Computed values

Calculations on orthorhombic Cd₂InPN₄ (Pmn2₁) with DFT (r2SCAN) yield a unit-cell volume (16 atoms) of 214.4 Å³ and a volume per atom of 13.40 Å³.
Calculations on Ni3Cu (I4/mmm) with MEAM (force field) yield a volume of the unit cell (Z = 2) of 89.06 Å³.
With DFT-PBE, we obtain for trigonal B₂NAs (P3m1) a unit cell volume (4 atoms) of 39.65 Å³.
With DFT (r2SCAN), we obtain for MgMnCu4 (F-43m) a cell volume V (Z = 4) of 324.0 Å³ and a volume per atom of 13.50 Å³.
With DFT (r2SCAN), we obtain for orthorhombic In₂BiTe (Cmcm) a unit cell volume of 531.9 Å³ and a number of formula units Z of 4.
With r²SCAN+D3(BJ), we obtain for trigonal TiPtSe₄ (P-3m1) a volume of the conventional unit cell (Z = 2) of 261.3 Å³ and a volume per atom of 21.77 Å³.
Calculations on cubic TaIrGe (P-43m) with DFT-PBEsol yield a volume of the unit cell of 221.9 Å³ and a number of formula units Z of 4.
Calculations on Fe3IrO6 (R-3) with DFT (r2SCAN) yield a unit-cell volume (hexagonal axes) of 633.6 Å³ and a number of formula units Z of 6.